DFT results

When Rh2MnSr2 (#71) is calculated with r2SCAN, the elastic constant (C44) is 22.3 GPa, the elastic constant (C55) is 24.8 GPa and the elastic constant (C66) is 34.9 GPa.

We ran r2SCAN on PdHoSb (#216) (remark: 4f levels left out) and found that its energy above hull is 0.0 meV/atom, its density is 9.35 g/cm³ and its formation energy with spin-orbit coupling is -1.253 eV/atom.

We ran HSE06 on Na6OTe2 (#225) and found that its calculated band gap is 1.46 eV.

When Cu6AuZn5 (Immm) is calculated with r2SCAN, the states at Fermi level with spin-orbit coupling is 0.26 per eV per atom.

We ran r²SCAN+U on AlCoBi2O6 (#146) and found that its quadrupole coupling size (Co) is 2.35 MHz and its highest NQR line (Co) is 0.503 MHz.

We ran r²SCAN+rVV10 shifted to the HSE06 gap on C7H3NO4Pb (P21/c) and found that its onset of direct absorption at 1 per μm is 4.30 eV, its calculated onset above band gap is 0.21 eV, its onset of direct absorption at 10 per μm is 4.46 eV, its direct absorption at 589 nm is 0.00 per μm and its efficiency of an ideal solar cell 0.5 μm thick by direct absorption is 0.0 %.

We ran r2SCAN on Ta2TiB2 (#127) and found that its interband ε2 (3 eV) is 15 and its interband ε2 (5 eV) is 11.

When SbSe (#64) is calculated with HSE06, the calculated least direct gap is 0.64 eV.

When PrAl3(BO3)4 (C2/c) is calculated with r2SCAN, the rms displacement at 298 K (Pr, a) is 0.068 Å, the rms displacement at 298 K (Pr, b) is 0.069 Å, the rms displacement at 298 K (Pr, c) is 0.074 Å, the rms displacement at 298 K (Al, a) is 0.061 Å, the rms displacement at 298 K (Al, b) is 0.059 Å and the rms displacement at 298 K (Al, c) is 0.061 Å.

We ran r²SCAN+U+rVV10 on CrBr3 (#148) (at T = 300 K) and found that its lattice thermal conductivity is 4.0 W/(m K), its isotopically pure lattice thermal conductivity is 4.1 W/(m K), its lattice thermal conductivity in 100 nm grains is 2.9 W/(m K), its lattice thermal diffusivity is 2.8 mm²/s, its isochoric heat capacity is 1.47 MJ/(m³ K) and its heat capacity weighted anharmonic linewidth percent of frequency is 0.90.

We ran r2SCAN on Pd7InP2 (I4/mmm) and found that its field gradient Vzz (In) is -0.13 ×10²¹ V/m², its field gradient's asymmetry (In) is 0.00, its quadrupole coupling size (In) is 2.44 MHz, its highest NQR line (In) is 0.406 MHz, its field gradient Vzz (P) is -0.08 ×10²¹ V/m² and its field gradient's asymmetry (P) is 0.00.

When PdAuNiCr (#47) is calculated with BEEF-vdW, the volume is 15.0 Å³/atom.